Calculated properties

When interstitial H in Mg2CdSeS2 (Cmc21) is calculated with r2SCAN+rVV10, against HSE06's band edges, the min(E_T − E_V, E_C − E_T) for the deepest defect level is 1.19 eV, the E_C − E_D is 1.19 eV, the energy of the defect's acceptor level (E_VBM = 0) is 2.25 eV and the formation energy of interstitial H⁺ with the Fermi level at the valence band maximum is -0.03 eV.